Within HSE06, CuInAl$_3$GaO$_8$ (R3m) is found to have a unit cell volume (hexagonal axes) of 425.1 Å³ and a number of formula units Z of 3. InTaO$_2$ (R-3m) was studied in PET-OMAD-S (machine-learned potential), where its volume of the conventional unit cell (hexagonal axes) equals 195.7 Å³ and its number of atoms in the cell equals 12. Within PET-MAD-S 1.6+D3(BJ) (machine-learned potential), fcc argon (Fm-3m) is found to have a unit cell volume (4 atoms) of 148.8 Å³. Al$_2$TaNbO$_8$ (Cm) was studied in GGA-PBEsol, where its volume of the unit cell equals 282.6 Å³ and its number of formula units Z equals 2. Within GGA-PBE, wurtzite AlN (P63mc) is found to have a unit cell volume (4 atoms) of 42.60 Å³ and a volume per atom of 10.65 Å³. Within GGA-PBEsol, ordered Cd$_{0.75}$Zn$_{0.25}$S$_{0.75}$Se$_{0.25}$ (P4/mmm) is found to have a cell volume V of 156.4 Å³ and a number of atoms in the cell of 8. Within r²SCAN, BaSrCa (Fmm2) is found to have a unit cell volume (Z = 4) of 666.7 Å³. CuMo$_3$O$_{10}$·H$_2$O (Pnma) was studied in r²SCAN+U, where its unit-cell volume equals 837.8 Å³, its number of formula units Z equals 4 and its volume per atom equals 12.32 Å³. Li3Ta8Ir8Al3Sn3Ge2 (R3m) was studied in r²SCAN, where its volume of the unit cell (hexagonal axes) equals 1375 Å³ and its number of formula units Z equals 3. Within r²SCAN+rVV10, Pd$_2$CrO$_6$ (P-1) is found to have a cell volume V (9 atoms) of 100.4 Å³ and a volume per atom of 11.15 Å³. Within GFN1-xTB (tight binding), Si$_2$CGe (P3m1) is found to have a cell volume V (Z = 2) of 132.5 Å³. ThTl$_2$Po$_3$ (C2/m) was studied in r²SCAN+rVV10, where its cell volume (24 atoms) equals 930.5 Å³. La$_3$Y$_3$Zn$_3$AlSn$_2$ (Imm2) was studied in r²SCAN, where its volume of the unit cell equals 630.1 Å³, its number of atoms in the cell equals 24 and its volume per atom equals 26.25 Å³. Within HSE06, tellurium (R-3) is found to have a volume of the conventional unit cell (hexagonal axes) of 692.7 Å³ and a number of atoms in the cell of 18. Within GGA-PBE, Cr$_6$Mn$_{16}$Ge$_6$Si (Fm-3m) is found to have a unit cell volume (Z = 4) of 1558 Å³ and a volume per atom of 13.43 Å³. Within PET-OMAD-S (machine-learned potential), Ba2SO (P4/mmm) is found to have a cell volume of 108.7 Å³ and a number of atoms in the cell of 4.